{"formula": "Bi2ZnRb2Cs2", "sg": "R-3m, rhombohedral", "case": "calculated at 300 K", "xc": "r2SCAN+rVV10", "median mean free path of heat carriers [nm]": 9.3, "median v_g of heat-carrying phonons [km/s]": 1.1, "median lifetime of the phonons responsible for heat conduction [ps]": 7.6}
{"formula": "dinickel boride (Ni2B)", "sg": "I4/mcm, tetragonal", "xc": "r2SCAN", "average atomic basin volume of nickel from Bader analysis [Å³]": 9.4, "average atomic basin volume of boron from Bader analysis [Å³]": 6.8}
{"formula": "Pd3CrSr2As4", "sg": "P-4m2, tetragonal", "xc": "r2SCAN", "magnitude of e²qQ/h at the Cr site [MHz]": 0.322, "highest ν_NQR(Cr) [MHz]": 0.161}
{"formula": "VTl3Na3Cl8", "sg": "R-3m, rhombohedral", "xc": "r2SCAN+U+rVV10", "magnitude of the spin contribution to the vanadium magnetic moment in the presence of SOC [μB]": 2.53, "total spin mag. moment incl. SO coupling [μB per formula unit]": 3.00}
{"formula": "Nb2GaTe4", "sg": "P2_1/c, monoclinic", "xc": "r2SCAN+rVV10", "electric field gradient V_zz at Ga [×10²¹ V/m²]": -12.3, "EFG asymmetry parameter η at the Ga site": 0.61, "magnitude of e²qQ/h at the Ga site [MHz]": 50.9, "highest ν_NQR(Ga) [MHz]": 27.0}
{"formula": "RhTi2Mg", "sg": "P4mm, tetragonal", "case": "at p = 6 GPa", "xc": "CHGNet 0.3.0 (machine-learned potential)", "remark": "doubtful: it relaxed to a cell whose proportions differ from the given one's by over 8%", "lowest zone-center optical phonon frequency (negative if imaginary) [cm⁻¹]": 108.3}
{"formula": "TbTaO4", "sg": "C2/c", "xc": "r2SCAN", "electron effective mass in a direction tilted 2 degrees from the c axis [m₀]": 1.0, "electron mass in a direction 2° away from the perpendicular to the b–c plane [m₀]": 1.8, "effective electron mass in the b direction [m₀]": 1.9}
{"formula": "tetragonal bismuth cobaltite", "sg": "P4mm, tetragonal", "xc": "r2SCAN+U", "mean atomic volume [Å^3/atom]": 13}
{"formula": "PtPd2Fe2", "sg": "Immm, orthorhombic", "xc": "r2SCAN", "N(E_F) with SOC [per eV per atom]": 0.63}
{"formula": "tin indium oxide glass (Sn0.73In0.27O1.865)", "xc": "r2SCAN+rVV10", "remark": "a learned potential made the glass; this method failed its lab check; its conductivities tend to be low", "Allen–Feldman κ at 100 K [W/(m·K)]": 0.449, "Allen–Feldman κ at 150 K [W/(m·K)]": 0.599, "Allen–Feldman κ at 200 K [W/(m·K)]": 0.704, "Allen–Feldman κ at 250 K [W/(m·K)]": 0.778, "Allen–Feldman κ at 400 K [W/(m·K)]": 0.895, "Allen–Feldman κ at 500 K [W/(m·K)]": 0.930}
{"formula": "wurtzite indium bismuthide", "xc": "PBEsol", "lowest zone-center optical phonon frequency (negative if imaginary) [cm⁻¹]": 18.21}
{"formula": "Al5InSb6", "sg": "R3, rhombohedral", "xc": "PBEsol", "θ_D from the mean sound velocity [K]": 259.6}
{"formula": "Ga2SiS", "sg": "I-42d", "case": "Gd on Ga's site", "xc": "r2SCAN with HSE06 band edges", "number of unpaired electrons outside 4f shells in charge state +2": 0.00, "number of unpaired electrons outside 4f shells in charge state 0": 0.00, "number of unpaired electrons outside 4f shells in charge state -1": 1}
{"formula": "LiNaSe", "sg": "P4_2/mmc, tetragonal", "xc": "PET-MAD-S 1.6 (machine-learned potential)", "remark": "without LO-TO splitting", "highest-frequency Γ mode without LO–TO splitting [cm⁻¹]": 332}
{"formula": "CoFBr", "sg": "P2_1/m, monoclinic", "xc": "PBEsol+DMFT", "maximum dynamically screened moment of a d shell in the paramagnetic state [μB]": 2.914, "max. d-shell μ_inst [μB]": 2.930}
{"formula": "Ni2SrGe2", "sg": "I4/mmm, tetragonal", "xc": "r2SCAN", "Δ_SC [meV]": 0.55, "superconducting gap spread [%]": 44, "superconducting London penetration depth [nm]": 52, "SC coherence length (ξ) [nm]": 110, "phonon-enhanced Sommerfeld coefficient [mJ/(K² mol of formula units)]": 13, "density of states at the Fermi level for both spins [per eV per atom]": 0.62}